At the DFT-r2SCAN level, Mg3W5Ag2 [P4/nmm, No. 129] shows a volume of the conventional unit cell (Z = 8) of 1379 Å³ and a volume per atom of 17.24 Å³.